compound  symmetry  case  functional  remark  result
amorphous nickel-molybdenum-boron (50 at.% Ni, 17 at.% Mo and 33 at.% B)  -  -  r2SCAN  a learned potential made the glass  density 8.29 g/cm³
TiLiRb₂F₆  Immm, No. 71  -  r²SCAN+U  -  magnetisation 0.083 T
Mn2Pd9As  P4/mmm  -  r2SCAN  -  mean Bader basin volume (Mn) 10.9 Å³; mean Bader basin volume (Pd) 15.8 Å³; mean Bader basin volume (As) 15.1 Å³
HfSi on amorphous HfO2  -  -  r2SCAN  a learned potential made the glass; this method failed a lab check: effective work function on HfO₂  effective work function 3.58 eV
BiLaCs₂S₄  P2/m, No. 10  -  PBEsol  -  hole mass (harmonic mean over directions) 0.559 m_e; shear modulus (Hill average) 21.79 GPa; Young's modulus (Hill average) 55.48 GPa; Poisson's ratio (Hill average) 0.273; longitudinal speed of sound in a polycrystal 3.723 km/s
Ag₂CaSiS₄  I222, No. 23  -  r2SCAN  -  elastic constant (C11) 103 GPa; elastic constant (C12) 37.9 GPa; elastic constant (C13) 50.3 GPa; elastic constant (C22) 72.0 GPa; elastic constant (C23) 32.0 GPa; elastic constant (C33) 51.2 GPa
IrAuZn  P4/nmm  -  r2SCAN  -  unscreened plasma energy of free electrons 5.74 eV; least unscreened plasma energy over polarisations 3.74 eV; plasmonic quality −ε1/ε2 at 633 nm 0.31; sunlight absorbed by an opaque piece 34 %; daylight through a 10 nm film 18 %; width of hyperbolic range 0.00 eV
GaCuZr  P-6m2, No. 187  -  r2SCAN  -  shear modulus 84.7 GPa; Young's modulus 209 GPa; Poisson ratio 0.23; density 7.53 g/cm³; hydrostatic bulk modulus 131 GPa; universal anisotropy index 0.12
GaTi₆P₂  P-62m, No. 189  -  r2SCAN  -  unscreened plasma energy of free electrons 2.30 eV; least unscreened plasma energy over polarisations 1.75 eV; lowest plasmon 18.87 eV; plasmonic quality −ε1/ε2 at 633 nm 0.28; sunlight absorbed by an opaque piece 43 %; daylight through a 10 nm film 31 %
ordered Rb₀.₅K₀.₅ZnP  P-3m1, No. 164  (11-20) slab, 6.1 Å thick layer  r²SCAN+rVV10  -  calculated band gap 1.41 eV
Ir₂Ca₃Ge₂  Pbcm, No. 57  -  r2SCAN  -  volume 21.5 Å³ per atom
MgCaSr₂Se₄  P2/m, No. 10  -  r²SCAN+rVV10  -  bulk over shear modulus 1.61; longitudinal sound speed 4.71 km/s; transverse sound speed 2.74 km/s; mean sound speed 3.04 km/s; Debye temperature 304 K; minimum lattice thermal conductivity 0.64 W/(m K)
calcium metatantalate  Pnma, No. 62  -  RPBE  -  formation energy -2.85 eV per atom
α-cesium chloride  -  300 K  r²SCAN+rVV10  -  frequency below which heat is carried in 100 nm grains (50%) 43 cm-1; frequency below which heat is carried in 100 nm grains (90%) 82 cm-1
crystalline TiZrN₂ gate on a-HfSiO₄, with 7 interfacial O atoms per nm²  -  -  r²SCAN with HSE06 band edges  a learned potential made the glass; doubtful  hole barrier 3.52 eV
SnGa₃Ba₂  Fmmm, No. 69  -  r2SCAN  -  unscreened plasma energy of free electrons 1.64 eV; least unscreened plasma energy over polarisations 1.29 eV; lowest plasmon 10.60 eV; sunlight absorbed by an opaque piece 55 %; daylight through a 10 nm film 35 %; width of hyperbolic range 0.00 eV